{"compound": "Sn4Se3S2", "space_group": "C2/m", "system": "(101) surface plane, Sn4Se3S2-terminated, with Sn4Se3S2 beneath", "method": "r²SCAN+rVV10", "directionally averaged tensile surface stress [N/m]": 0.2}